Pm-3m ScPt(110) on I41/amd Mg2NF(101) | r2SCAN+rVV10 | shortest distance across the interface: 1.95 Å | interface dipole: 1.26 eV
SrAgSbSe3 (space group P21/m) | r2SCAN+rVV10 | conduction-band effective mass: 0.28 m_e